Computed values

ScVSi2 (space group Pmma) by MACE-MPA-0 (machine-learned potential) => unit cell volume 119.5 Å³, number of atoms in the cell 8, volume per atom 14.93 Å³